{"compound": "ErCl3", "space_group": "C2/m, #12", "system": "p-type carriers", "method": "r²SCAN + SOC", "peak τ-scaled power factor σS²/τ at room temperature [×10¹⁰ W/(m K² s)]": 8.4, "peak τ-scaled power factor σS²/τ at 600 K [×10¹⁰ W/(m K² s)]": 15, "peak τ-scaled power factor σS²/τ at 900 K [×10¹⁰ W/(m K² s)]": 19}
{"compound": "Ba3GaAlGe2", "space_group": "Imm2, #44", "method": "r²SCAN", "Fermi-level DOS projected onto Ba 5d orbitals (per eV per Ba atom)": 0.51, "Fermi-level DOS projected onto Ga 4s orbitals (per eV per Ga atom)": 0.031, "Fermi-level DOS projected onto Ga 4p orbitals (per eV per Ga atom)": 0.24, "Fermi-level DOS projected onto Al 3p orbitals (per eV per Al atom)": 0.21, "Fermi-level DOS projected onto Ge 4s orbitals (per eV per Ge atom)": 0.006, "Fermi-level DOS projected onto Ge 4p orbitals (per eV per Ge atom)": 0.14}
{"compound": "P6_3/m Nb3S4 (10-10)/P2_1/m TiS3 (10-1)", "method": "r²SCAN+rVV10", "shortest interatomic distance across the interface [Å]": 2.54, "interfacial dipole energy [eV]": -1.17}
{"compound": "BeZn3Se4", "space_group": "P-43m", "method": "PBEsol", "Γ-point frequency of the computational cell's topmost phonon branch [cm⁻¹]": 463.9, "mixing enthalpy with respect to F-43m ZnSe and F-43m BeSe [meV per atom]": 14.82}
{"compound": "BaNiSe2", "space_group": "P4/nmm, #129", "method": "r²SCAN", "E_f [eV per atom]": -1.3}
{"compound": "Rb2LiGaCl6", "space_group": "P-3m1, #164", "method": "r²SCAN+rVV10", "formation energy relative to the convex hull [meV per atom]": 7, "atomisation energy per atom [eV per atom]": 3.38, "calculated density [g/cc]": 3.10}
{"compound": "MgMnO2", "space_group": "Fd-3m, #227", "method": "r²SCAN+U", "E_f [eV per atom]": -2.5}
{"compound": "ordered Cd0.5Zn0.5Se0.5Te0.5", "space_group": "Pmm2, #25", "system": "ε_biax = +2% in the (001) plane", "method": "r²SCAN", "lattice parameter a [Å]": 4.375, "b [Å]": 4.432, "c lattice constant [Å]": 5.991, "calculated density [g/cc]": 5.495, "mean nearest-neighbour (NN) spacing [Å]": 2.598, "minimum distance from Cd to its nearest neighbors [Å]": 2.677}
{"compound": "SnP3O9", "space_group": "P312, #149", "method": "r²SCAN", "volume per atom [Å³/atom]": 16}
{"compound": "ordered CdS0.25Se0.5Te0.25", "space_group": "P4/mmm, #123", "system": "under 3 GPa", "method": "PBEsol", "volume per atom [Å³/atom]": 22}
{"compound": "NbCo3Si4", "space_group": "R3", "method": "PET-OMat-S (machine-learned potential)", "G_VRH [GPa]": 59.76, "E_Hill [GPa]": 159.8, "single-crystal elastic constant C11 [GPa]": 244.0, "single-crystal elastic constant C12 [GPa]": 117.9, "single-crystal elastic constant C13 [GPa]": 122.4, "single-crystal elastic constant C33 [GPa]": 262.9}
{"compound": "AgC4N3", "space_group": "Ima2, #46", "method": "HSE06", "electronic dielectric constant": 3.18, "refractive index": 1.78, "birefringence magnitude": 0.319, "reflectance R (hν < Eg)": 0.079, "electronic polarisability [Å³ per formula unit]": 11.9}
{"compound": "CaRhSi", "space_group": "P21/c", "method": "r²SCAN", "Rh 4d electron count per atom (filled states)": 8.6, "Rh 4d-band center vs. EF (occupied states) [eV]": -2.61, "Si 3p electron count per atom (filled states)": 3.1, "Si 3p-band center vs. EF (occupied states) [eV]": -3.00}
{"compound": "Tl2AuSnI6", "space_group": "R3, #146", "method": "r²SCAN+rVV10", "D(EF) with spin-orbit interaction [per eV per atom]": 0.14}
{"compound": "YNiSi2", "space_group": "Cmcm", "method": "r²SCAN", "remark": "metallic, and in good metals electrons carry most of the heat", "ratio of bulk modulus to shear modulus": 1.80, "longitudinal sound velocity [km s⁻¹]": 6.60, "vt [km s⁻¹]": 3.73, "mean sound speed [km s⁻¹]": 4.15, "ΘD [K]": 489, "minimum lattice thermal conductivity [W/(m·K)]": 1.2}
{"compound": "PaHTeBr", "space_group": "R3m, #160", "method": "r²SCAN+rVV10", "plasma frequency [eV]": 0.64, "√⟨v_F²⟩ [×10⁵ m/s]": 0.83, "ρλ [×10⁻¹⁶ Ω m²]": 130, "minimum plasma energy ħω_p [eV]": 0.28, "largest principal plasma frequency [eV]": 0.76, "figure of merit ρλ along the optimal transport axis [×10⁻¹⁶ Ω m²]": 104}
{"compound": "Ga2Ge2O7", "space_group": "C2/c, #15", "method": "r²SCAN", "self-trapped hole level depth [eV]": 2.56, "self-trapping energy EST of a hole [eV]": 1.017}
{"compound": "Nb3Si2", "space_group": "P4/mbm, #127", "method": "optB88-vdW", "E_f [eV per atom]": -0.6}
{"compound": "Pb2O3", "space_group": "R-3, #148", "system": "at a temperature of 600 K", "method": "r²SCAN+rVV10", "cubic-to-harmonic force ratio in percent at classical thermal displacements": 25, "four-phonon share of heat-carrying phonon scattering in per cent": 10, "tunnelling contribution as a percentage of thermal conductivity": 18}
{"compound": "FePb2TaO6", "space_group": "I4/m, #87", "method": "r²SCAN", "remark": "not the ground state", "softest optical mode frequency at q = 0 (negative if unstable) [cm⁻¹]": -73.10}
{"compound": "C10H6CdN10O6", "space_group": "C2/c, #15", "method": "r²SCAN+rVV10 shifted to the HSE06 gap", "index of refraction for b-polarized light (589 nm)": 1.71, "refractive index at 589 nm for light polarized at 27° to a": 1.75, "index of refraction at 589 nm for light polarized 45° from the c-axis": 2.15}
{"compound": "RhPt2Zn4", "space_group": "I4/mmm, #139", "method": "r²SCAN", "bulk resistivity times mean free path along the axis where the product is largest [×10⁻¹⁶ Ω m²]": 21.9}
{"compound": "Pd5NiSi6", "space_group": "C2/m, #12", "method": "PBEsol", "calculated density [g/cc]": 7.834, "mean nearest-neighbour (NN) spacing [Å]": 2.535, "lattice parameter a [Å]": 12.66, "b [Å]": 4.243, "c lattice constant [Å]": 7.312, "β (conventional cell) [°]": 125.0}
{"compound": "Ca2Au3ZnAl4", "space_group": "P-4m2, #115", "method": "r²SCAN", "C11 [GPa]": 126, "C12 [GPa]": 47.2, "C13 [GPa]": 73.1, "C33 [GPa]": 130, "C44 [GPa]": 23.2, "C66 [GPa]": 26.9}